Computed values

At the HSE06 hybrid DFT level, WMoO6 in Amm2 shows a computed direct band gap of 2.81 eV and a computed E_gap with SO coupling of 2.67 eV. At the HSE06 hybrid DFT level, orthorhombic BaLaAgTe2S in Cmcm, No. 63 shows a computed direct band gap of 2.10 eV, a computed E_gap with SO coupling of 1.43 eV and a computed E_g^dir (with SOC) of 1.99 eV. According to HSE06 hybrid DFT, monoclinic VTcSe4 in Cm, No. 8 has a computed direct band gap of 0.23 eV and a computed E_gap with SO coupling of 0.00 eV. At the r2SCAN0 level, GaSiO3 in P-31m shows a computed direct band gap of 6.80 eV, a calculated density of 4.32 g/cm³ and an energy relative to competing phases of 52 meV per atom. At the r2SCAN meta-GGA level, cubic Fr2RbEuF6 in Fm-3m, No. 225 shows a computed direct band gap of 1.01 eV and a computed E_gap with SO coupling of 0.87 eV. At the HSE06 hybrid DFT level, orthorhombic CuPaSn2S5 in Cmc2_1, No. 36 shows a computed direct band gap of 1.30 eV, a computed E_gap with SO coupling of 1.08 eV and a computed E_g^dir (with SOC) of 1.25 eV. At the r2SCAN+rVV10 level, C8H20N6NiS2 in P-1 shows a computed direct band gap of 1.76 eV. At the HSE06 hybrid DFT level, monoclinic Na2Sc2TeS6 in C2/m, No. 12 shows a computed direct band gap of 2.83 eV, a computed E_gap with SO coupling of 2.65 eV and a computed E_g^dir (with SOC) of 2.67 eV. According to r2SCAN+rVV10, monoclinic C12H24CaCl2N6O7 in C2, No. 5 has a computed direct band gap of 4.93 eV. According to HSE06 hybrid DFT, tetragonal Rb3TlF6 in I4/mmm, No. 139 has a computed direct band gap of 5.87 eV, a computed E_gap with SO coupling of 4.90 eV and a computed E_g^dir (with SOC) of 5.84 eV. At the HSE06 hybrid DFT level, monoclinic C15H13BrN2O in P2_1, No. 4 shows a computed direct band gap of 4.29 eV and a computed E_gap with SO coupling of 4.21 eV. According to HSE06 hybrid DFT, K2PtCl3F in Amm2 has a computed direct band gap of 3.37 eV, a computed E_gap with SO coupling of 3.08 eV and a computed E_g^dir (with SOC) of 3.22 eV. At the HSE06 hybrid DFT level, orthorhombic Ca3TeS2 in Immm, No. 71 shows a computed direct band gap of 2.84 eV, a computed E_gap with SO coupling of 2.34 eV and a computed E_g^dir (with SOC) of 2.76 eV. At the HSE06 hybrid DFT level, rhombohedral NdBN2 in R-3c, No. 167 (remark: 4f levels left out) shows a computed direct band gap of 3.20 eV. At the HSE06 hybrid DFT level, cubic CsRb3O2 in Pn-3m, No. 224 shows a computed direct band gap of 2.67 eV and a computed E_gap with SO coupling of 2.65 eV. At the HSE06 hybrid DFT level, rhombohedral NpO2F2 (neptunyl fluoride) in R-3m, No. 166 shows a computed direct band gap of 3.63 eV.